Computed values

PW91 predicts that SrCaSn2O6 [P4/mmm] has a volume of the unit cell (10 atoms) of 139.1 Å³. r²SCAN+SOC gives ZrVSn [I4/mmm] a volume of the unit cell (12 atoms) of 234.9 Å³. r²SCAN+rVV10 predicts that Er2RhSi3 [Fmmm] has a volume of the unit cell (Z = 8) of 891.8 Å³. PBEsol predicts that In2Al2B3N7 [Imm2] has a volume of the unit cell (Z = 2) of 264.3 Å³. AM05 gives Mg2Pd3Zn [P4/mmm] a volume of the unit cell (Z = 1) of 89.47 Å³ and a volume per atom of 14.91 Å³. r2SCAN gives K2Ag2TiTe4 [P42/mcm] a volume of the unit cell of 599.7 Å³ and a number of formula units Z of 2. r2SCAN gives Tm2UO6 [Immm] a volume of the unit cell (Z = 2) of 216.2 Å³ and a volume per atom of 12.01 Å³. MS2 gives indium suboxide [Pn-3m] a volume of the unit cell of 125.6 Å³ and a number of atoms in the cell of 6. GAM gives TiHf3B4 [Pmm2] a volume of the unit cell of 95.15 Å³ and a number of formula units Z of 1. HSE03+SOC gives Cs2KRbS2 [P-4m2] a volume of the unit cell of 248.7 Å³ and a number of formula units Z of 1. PBE predicts that TbPd5In4 [C2/m] has a volume of the unit cell of 374.6 Å³, a number of formula units Z of 2 and a volume per atom of 18.73 Å³. SevenNet-0+D3(BJ) (machine-learned potential) gives CdHg2Te3 [P3m1] a volume of the unit cell of 210.5 Å³ and a number of atoms in the cell of 6. r²SCAN+rVV10 predicts that RbSrCdBr5 [C2/c] has a volume of the unit cell of 1213 Å³ and a number of atoms in the cell of 32. rev-vdW-DF2 gives ZrTeSe4 [C2/m] a volume of the unit cell of 318.9 Å³ and a number of formula units Z of 2. PET-OMat-S+D3(BJ) (machine-learned potential) gives Mg2Zn2S3Se [Amm2] a volume of the unit cell of 346.4 Å³ and a number of formula units Z of 2. r2SCAN predicts that CsSbF6 [R-3] has a volume of the unit cell (hexagonal axes) of 434.2 Å³ and a number of formula units Z of 3. r²SCAN+D3(BJ) predicts that MgSiAs2 [Pna21] has a volume of the unit cell of 370.1 Å³ and a number of formula units Z of 4. CHGNet 0.3.0 (machine-learned potential) gives tin disulfide [Fd-3m] a volume of the unit cell of 1193 Å³ and a number of formula units Z of 16. PBEsol predicts that WNb [Cmmm] has a volume of the unit cell of 65.72 Å³, a number of formula units Z of 2 and a volume per atom of 16.43 Å³. PBE+D4 gives Cu2BiSbO4 [P21/m] a volume of the unit cell (Z = 2) of 232.3 Å³. PET-OMAD-S (machine-learned potential) gives MgBePH [P3m1] a volume of the unit cell (4 atoms) of 47.00 Å³. r²SCAN+rVV10 predicts that SrAg2GeS4 [I222] has a volume of the unit cell of 354.1 Å³ and a number of atoms in the cell of 16. SevenNet-l3i5 (machine-learned potential) predicts that RhPt2Al4 [R-3m] has a volume of the unit cell (hexagonal axes, 21 atoms) of 325.6 Å³ and a volume per atom of 15.51 Å³. r2SCAN gives B1 lead sulfide a volume of the unit cell (Z = 4) of 213.3 Å³.